crystal & space group & theory & ε_1 at 633 nm & absorptive part ε_2 of the complex permittivity for 633 nm light \\
\hline
Zn3In5 & Cmmm & r2SCAN & -44 & 16 \\
ZnGa4Sn & C2/m & r2SCAN & -37 & 32 \\
Cu5Au6In & P2/m & r2SCAN & -11 & 5.2 \\
ScTi3Ga3 & P63/m & r2SCAN & 4.7 & 23 \\
Y6Pd5Pt & Cmmm & r2SCAN & -6.3 & 9.2 \\
NbRuRhIr & Pmmm & r2SCAN & 11 & 40 \\
La2PtGa3 & Pmm2 & r2SCAN & -0.35 & 11 \\
SrAgGa & P-6m2 & r2SCAN & -12 & 7.6 \\
HfPt6Cu5 & Cmmm & r2SCAN & -4.0 & 19 \\
Nb2V3Ir & P6_3/mmc & r2SCAN & 2.8 & 36 \\
YPd3Au3 & R-3 & r2SCAN & -3.1 & 18 \\
ScZr3Mo8 & R3m & r2SCAN & -1.8 & 40 \\
Y2MgZn2 & Cmmm & r2SCAN & -6.3 & 15 \\
ScCo2IrB & P4/mmm & r2SCAN & 8.5 & 23 \\
MgGa2Sn2 & P4/mbm & r2SCAN & -37 & 30 \\
Zr4AuAs & P4/mcc & r2SCAN & -1.6 & 25 \\
MoRh2Pt2 & C2/m & r2SCAN & -17 & 53 \\
TaAgAu4 & P4/mmm & r2SCAN & -15 & 14 \\
Hf3Zr2Al & Cmmm & r2SCAN & -4.6 & 20 \\
La2Au4Ga3Si & P-4m2 & r2SCAN & -1.4 & 20 \\
La6AsP3S2 & C2/m & r2SCAN+rVV10 & 7.6 & 3.5 \\
EuCdPb & P6_3mc & r2SCAN & 16 & 38 \\
Rh2ZrAl & I4/mmm & r2SCAN & 6.2 & 20 \\
Mg2Ga4Ge & I4/mmm & r2SCAN & -2.6 & 43 \\
HfPt6Zn & P4/mmm & r2SCAN & 13 & 28 \\
Tm2MgGe2 & P4/mbm & r2SCAN & 12 & 19 \\
LaCo2BP & I4mm & r2SCAN & 2.4 & 20 \\
SrIrAs2 & Cmcm & r2SCAN & 0.45 & 11 \\
PtZn5 & Cmmm & r2SCAN & -14 & 24 \\
Hf2Pt9Ga & P4/mmm & r2SCAN & 15 & 34 \\
MgNiGa6 & R-3m & r2SCAN & -9.4 & 28 \\
LaNiIr2Al4 & R-3m & r2SCAN & -3.6 & 16 \\